Task: estimate the r²SCAN+rVV10 result for orthorhombic UNiCsTe3 (Cmcm).
Answer: average atomic basin volume of cesium from Bader analysis 38.1 Å³, average atomic basin volume of nickel from Bader analysis 16.2 Å³, average atomic basin volume of uranium from Bader analysis 22.1 Å³ and average atomic basin volume of tellurium from Bader analysis 42.6 Å³